Computed values

formula, space group, theory, result
PbHfF6, R-3, r2SCAN meta-GGA, unit cell volume (hexagonal axes) 328.3 Å³; number of atoms in the cell 24; volume per atom 13.68 Å³
Rh2LaP2, I4/mmm, r2SCAN meta-GGA, unit-cell volume 178.0 Å³; number of atoms in the cell 10
InSbSe, Cm, rev-vdW-DF2, unit cell volume 403.8 Å³; number of formula units Z 4; volume per atom 33.65 Å³
TaVO4, Cmmm, DFT (PBEsol), conventional cell volume (Z = 2) 130.5 Å³; volume per atom 10.88 Å³
PtRh, P4/mmm, r2SCAN meta-GGA, volume of the unit cell (Z = 1) 29.08 Å³
SnTiTe4, Cmc2_1, rev-vdW-DF2, volume of the conventional unit cell (Z = 4) 718.4 Å³
cotunnite-type zirconium oxide, Pnma, r2SCAN meta-GGA, unit cell volume 121.3 Å³; number of atoms in the cell 12
CuPd2Y3, P4/mmm, PET-OMat-S (machine-learned potential), unit cell volume (Z = 1) 129.0 Å³; volume per atom 21.49 Å³
RhCoCa3O6, R-3c, r2SCAN meta-GGA, volume of the conventional unit cell (hexagonal axes) 776.2 Å³; number of formula units Z 6
CoMnSi, Pnma, PET-OMat-S (machine-learned potential), unit cell volume (12 atoms) 143.3 Å³; volume per atom 11.94 Å³
CdPt5P, P4/mmm, r2SCAN meta-GGA, volume of the unit cell (Z = 1) 109.9 Å³
BiSbSe4, Cmcm, DFT (PBEsol), volume of the unit cell (24 atoms) 774.8 Å³; volume per atom 32.28 Å³
ScYAlN3, P-3m1, r2SCAN+SOC, volume of the unit cell (Z = 2) 136.8 Å³; volume per atom 11.40 Å³
Rb2MnCl5, Cmc21, r2SCAN+U+rVV10, unit-cell volume (Z = 4) 953.6 Å³
MgFe4P4O16, Pm, r2SCAN+U, unit cell volume 287.5 Å³; number of atoms in the cell 25
Zn3Bi, R-3m, r2SCAN+rVV10, volume of the conventional unit cell (hexagonal axes) 691.2 Å³; number of atoms in the cell 36; volume per atom 19.20 Å³
ZnHgCdTe3, Imm2, DFT (PBEsol), unit cell volume 383.3 Å³; number of formula units Z 2; volume per atom 31.94 Å³
YRu2RhB2, Cmmm, r2SCAN meta-GGA, unit cell volume (Z = 2) 156.7 Å³
Nb5Si3B, P6_3/mcm, r2SCAN meta-GGA, conventional cell volume (18 atoms) 265.9 Å³; volume per atom 14.77 Å³
MgCdZn2Te4, I-42m, r2SCAN+rVV10, cell volume V (16 atoms) 495.4 Å³
Ga3Ce3Ge2O10S3, P-62c, BEEF-vdW, unit cell volume (42 atoms) 682.5 Å³
In2V3Lu12, I4/mmm, DFT (PBE), cell volume (Z = 2) 880.6 Å³; volume per atom 25.90 Å³
IrTi, Cmmm, PET-OMat-S (machine-learned potential), unit cell volume 120.6 Å³; number of atoms in the cell 8
W5MoNb2, Immm, HSE06 hybrid DFT, conventional cell volume 258.6 Å³; number of formula units Z 2